compound	symmetry	system	theory	remark	result
Ga3AlN4	#215	positive charge carriers (holes)	HSE06 with spin–orbit coupling	-	highest power factor over relaxation time (300 K) 29 ×10¹⁰ W/(m K² s); highest power factor over relaxation time (600 K) 72 ×10¹⁰ W/(m K² s); highest power factor over relaxation time (900 K) 110 ×10¹⁰ W/(m K² s)
TlInF6	P-31c	-	r²SCAN	-	energy of formation -2.38 eV per atom
C2H7N4NaO2	#62	-	r2SCAN+rVV10	has imaginary modes	most imaginary phonon frequency -99 cm-1; highest phonon frequency 3593 cm-1; highest longitudinal phonon frequency at gamma 3593 cm-1
chalcopyrite BeSnAs2	I-42d	-	r²SCAN	-	largest longitudinal e 0.08 C/m²; largest longitudinal d 0.7 pC/N; largest shear d 1.3 pC/N; size of hydrostatic d 0.0 pC/N; largest longitudinal g 6.2 mV m/N; largest thickness coupling k2 0.0 %